Simulation summary

## Xe (Im-3m)
HSE06+BSE results
binding energy Eb of the lowest-energy direct exciton: 1.555 eV
lowest bright exciton energy: 5.824 eV
589 nm refractive index with excitonic contributions included: 1.590
lab value: Xe (solid, Fm-3m): exciton binding energy = 1 eV (Frenkel exciton, gap minus lowest exciton energy), refractive index = 1.49 (40 K)

## MgSnP2O8 (C2/m, No. 12)
HSE06+BSE results
binding energy Eb of the lowest-energy direct exciton: 0.712 eV
589 nm refractive index with excitonic contributions included: 1.788

## HfW2O8 (hafnium tungstate) (P-3m1, No. 164)
HSE06+BSE results
binding energy Eb of the lowest-energy direct exciton: 1.337 eV
lowest bright exciton energy: 3.951 eV
589 nm refractive index with excitonic contributions included: 2.028

## KBa2AsO5 (Immm)
G0W0+BSE results
binding energy Eb of the lowest-energy direct exciton: 0.772 eV
589 nm refractive index with excitonic contributions included: 1.953